Computed values

Calculations on YCo (R-3m) with r2SCAN+rVV10 yield a convex hull distance ΔE_hull of 0.0 meV per atom, an E_coh of 4.76 eV/atom, a DOS at the Fermi level of 0.58 per eV per atom, a γ_band of 2.72 mJ/(mol K²) and a mass per unit volume of 5.44 g/cm³. Calculations on Ag3FePd3O8 (C2/m) with r2SCAN+U yield a convex hull distance ΔE_hull of 90 meV per atom, a DOS at the Fermi level of 0.24 per eV per atom, a γ_band of 8.4 mJ/(mol K²) and a mass per unit volume of 6.64 g/cm³. With r2SCAN meta-GGA, we obtain for LaNiRhSnAs (P4/nmm) a convex hull distance ΔE_hull of 63 meV per atom, an E_coh of 4.90 eV/atom, a DOS at the Fermi level of 0.57 per eV per atom, a γ_band of 6.70 mJ/(mol K²), a mass per unit volume of 8.48 g/cm³ and a ΔHf (incl. SOC) of -0.866 eV/atom. With r2SCAN meta-GGA, we obtain for ScAg2Ga (P63/mmc) a convex hull distance ΔE_hull of 110 meV per atom, an E_coh of 3.40 eV/atom, a DOS at the Fermi level of 0.58 per eV per atom, a γ_band of 5.44 mJ/(mol K²) and a mass per unit volume of 7.40 g/cm³. With r2SCAN meta-GGA, we obtain for Ca2Ni2Sn (Cmmm) a convex hull distance ΔE_hull of 171 meV per atom, an E_coh of 3.64 eV/atom, a DOS at the Fermi level of 0.58 per eV per atom, a γ_band of 6.85 mJ/(mol K²), a mass per unit volume of 4.96 g/cm³ and a ΔHf (incl. SOC) of -0.290 eV/atom. With r2SCAN meta-GGA, we obtain for Ti3VRh12 (P4/mmm) a convex hull distance ΔE_hull of 0.0 meV per atom, an E_coh of 5.86 eV/atom, a DOS at the Fermi level of 0.68 per eV per atom, a γ_band of 25.8 mJ/(mol K²) and a mass per unit volume of 10.74 g/cm³. Calculations on Ti4Ni3Rh2 (C2/m) with r2SCAN meta-GGA yield a convex hull distance ΔE_hull of 95 meV per atom, an E_coh of 5.36 eV/atom, a DOS at the Fermi level of 0.80 per eV per atom, a γ_band of 17.10 mJ/(mol K²) and a mass per unit volume of 7.79 g/cm³. Calculations on Sr3Zn2Al9 (Immm) with r2SCAN meta-GGA yield a convex hull distance ΔE_hull of 101 meV per atom, an E_coh of 3.11 eV/atom, a DOS at the Fermi level of 0.34 per eV per atom, a γ_band of 11.2 mJ/(mol K²) and a mass per unit volume of 3.53 g/cm³. With r2SCAN meta-GGA, we obtain for TiCo5Ga4 (P4/mmm) a convex hull distance ΔE_hull of 61 meV per atom, an E_coh of 4.22 eV/atom, a DOS at the Fermi level of 0.28 per eV per atom, a γ_band of 6.7 mJ/(mol K²) and a mass per unit volume of 8.60 g/cm³. With r2SCAN meta-GGA, we obtain for PuAlSiH (P-6m2) a convex hull distance ΔE_hull of 1 meV per atom, an E_coh of 3.97 eV/atom, a DOS at the Fermi level of 0.07 per eV per atom, a γ_band of 0.68 mJ/(mol K²), a mass per unit volume of 7.96 g/cm³ and a ΔHf (incl. SOC) of -0.496 eV/atom. With r2SCAN meta-GGA, we obtain for Ni6GeTe2 (I4mm) a convex hull distance ΔE_hull of 50 meV per atom, an E_coh of 4.21 eV/atom, a DOS at the Fermi level of 0.56 per eV per atom, a γ_band of 11.79 mJ/(mol K²), a mass per unit volume of 8.72 g/cm³ and a ΔHf (incl. SOC) of -0.166 eV/atom. With r2SCAN meta-GGA, we obtain for Ba3AuIn3Ge2 (P-62m) a convex hull distance ΔE_hull of 95 meV per atom, an E_coh of 3.32 eV/atom, a DOS at the Fermi level of 0.34 per eV per atom, a γ_band of 7.20 mJ/(mol K²), a mass per unit volume of 6.93 g/cm³ and a ΔHf (incl. SOC) of -0.607 eV/atom. With r2SCAN meta-GGA, we obtain for MnFeIrGe (Pmn21) a convex hull distance ΔE_hull of 128 meV per atom, an E_coh of 4.92 eV/atom, a DOS at the Fermi level of 0.50 per eV per atom, a γ_band of 4.76 mJ/(mol K²), a mass per unit volume of 11.76 g/cm³ and a ΔHf (incl. SOC) of -0.186 eV/atom. Calculations on Zn2CrN3 (Cmc21) with r2SCAN meta-GGA yield a convex hull distance ΔE_hull of 42 meV per atom, an E_coh of 3.76 eV/atom, a DOS at the Fermi level of 0.16 per eV per atom, a γ_band of 2.34 mJ/(mol K²) and a mass per unit volume of 5.51 g/cm³. Calculations on CoPt5Zn4 (P4/mmm) with r2SCAN meta-GGA yield a convex hull distance ΔE_hull of 11 meV per atom, an E_coh of 4.42 eV/atom, a DOS at the Fermi level of 0.31 per eV per atom, a γ_band of 7.2 mJ/(mol K²), a mass per unit volume of 15.37 g/cm³ and a ΔHf (incl. SOC) of -0.493 eV/atom. With r2SCAN meta-GGA, we obtain for CaAu4Al3 (P4/mmm) a convex hull distance ΔE_hull of 111 meV per atom, an E_coh of 3.82 eV/atom, a DOS at the Fermi level of 0.34 per eV per atom, a γ_band of 6.48 mJ/(mol K²), a mass per unit volume of 9.61 g/cm³ and a ΔHf (incl. SOC) of -0.521 eV/atom.